According to r2SCAN+rVV10, hexagonal zinc telluride [P6₃mc] has an incompressibility of 52 GPa. Experimentally, ZnTe (zincblende, F-43m) has a bulk modulus of 52.8 GPa (low-temperature limit).